DFT results

## Y2MgPt3Ga4 (space group P-4m2)
DFT-r2SCAN results
DOS at the Fermi level (SOC included): 0.50 per eV per atom

## VPt₂Se₃ (space group P2₁/m)
r²SCAN+rVV10 results
DOS at the Fermi level (SOC included): 0.47 per eV per atom

## Cu₃TlS₃ (space group Pm3̄n)
DFT-r2SCAN results
DOS at the Fermi level (SOC included): 0.62 per eV per atom

## Al₂Ca₅Sb (space group I4/mcm)
DFT-r2SCAN results
DOS at the Fermi level (SOC included): 0.52 per eV per atom

## Ce2Ir3Be (space group R-3m)
DFT-r2SCAN results
DOS at the Fermi level (SOC included): 0.96 per eV per atom

## Al₂PdHf (space group Cmcm)
DFT-r2SCAN results
DOS at the Fermi level (SOC included): 0.33 per eV per atom

## Zn₄ZrHf (space group Immm)
DFT-r2SCAN results
DOS at the Fermi level (SOC included): 0.57 per eV per atom
cohesive energy including spin-orbit coupling: 3.23 eV atom⁻¹

## PaBi₂Ba₃O₉ (space group P3̄m1)
DFT-r2SCAN results
DOS at the Fermi level (SOC included): 0.15 per eV per atom

## Mn₂Np (space group Fd3̄m)
DFT-r2SCAN results
DOS at the Fermi level (SOC included): 1.07 per eV per atom

## SnPt₂Se₃ (space group P3̄m1)
DFT-r2SCAN results
DOS at the Fermi level (SOC included): 0.49 per eV per atom

## Ir₃Ca₂Ge₅ (space group Ibam)
DFT-r2SCAN results
DOS at the Fermi level (SOC included): 0.35 per eV per atom

## CuBiTeO₆ (space group Pc)
DFT-r2SCAN results
DOS at the Fermi level (SOC included): 0.09 per eV per atom

## Tm2Re3Si5 (space group P4/mnc)
DFT-r2SCAN results
DOS at the Fermi level (SOC included): 0.36 per eV per atom

## CoMn₃Ta₂ (space group R3̄m)
DFT-r2SCAN results
DOS at the Fermi level (SOC included): 0.48 per eV per atom
cohesive energy including spin-orbit coupling: 5.01 eV atom⁻¹

## Ba2PdAuAl4 (space group Amm2)
DFT-r2SCAN results
DOS at the Fermi level (SOC included): 0.50 per eV per atom

## Ca2CuAuP2 (space group P-6m2)
DFT-r2SCAN results
DOS at the Fermi level (SOC included): 0.08 per eV per atom

## NbIr₃Rb₂O₁₂ (space group C2)
DFT-r2SCAN results
DOS at the Fermi level (SOC included): 0.30 per eV per atom
cohesive energy including spin-orbit coupling: 4.82 eV atom⁻¹

## W₂V₅Nb₂ (space group P1̄)
DFT-r2SCAN results
DOS at the Fermi level (SOC included): 1.03 per eV per atom
cohesive energy including spin-orbit coupling: 5.66 eV atom⁻¹

## Ir₂RhNi₂ (space group C2/m)
DFT-r2SCAN results
DOS at the Fermi level (SOC included): 1.18 per eV per atom
cohesive energy including spin-orbit coupling: 5.43 eV atom⁻¹

## Sn₃Ni₄Ca₂Ge (space group P4̄m2)
DFT-r2SCAN results
DOS at the Fermi level (SOC included): 0.54 per eV per atom

## PtPd₄Ta₂ (space group C2/m)
DFT-r2SCAN results
DOS at the Fermi level (SOC included): 0.50 per eV per atom

## UCePo₄ (space group Imm2)
r²SCAN+rVV10 results
DOS at the Fermi level (SOC included): 0.67 per eV per atom

## Ba2Pt4Ga3Al (space group P-4m2)
DFT-r2SCAN results
DOS at the Fermi level (SOC included): 0.51 per eV per atom

## Sr3AuSn3Bi2 (space group P-62m)
r²SCAN+rVV10 results
DOS at the Fermi level (SOC included): 0.50 per eV per atom

## TlMnTeO6 (space group P312)
DFT-r2SCAN results
DOS at the Fermi level (SOC included): 0.22 per eV per atom

## GaZn₈Au₂ (space group C2/m)
DFT-r2SCAN results
DOS at the Fermi level (SOC included): 0.26 per eV per atom

## Al₃Nb₄Hf₂C₃ (space group C2/c)
DFT-r2SCAN results
DOS at the Fermi level (SOC included): 0.31 per eV per atom
cohesive energy including spin-orbit coupling: 6.60 eV atom⁻¹

## Ca₂Sc₂CBi₂ (space group I4/mmm)
DFT-r2SCAN results
DOS at the Fermi level (SOC included): 0.05 per eV per atom

## Pd4Bi (space group Imma)
DFT-r2SCAN results
DOS at the Fermi level (SOC included): 0.80 per eV per atom

## LaIn2Sb2 (space group Cmcm)
r²SCAN+rVV10 results
DOS at the Fermi level (SOC included): 0.29 per eV per atom

## TaSe₄At (space group P1̄)
r²SCAN+rVV10 results
DOS at the Fermi level (SOC included): 0.41 per eV per atom

## Pd₃FeBi₂O₈ (space group P1̄)
r²SCAN+U results
DOS at the Fermi level (SOC included): 0.22 per eV per atom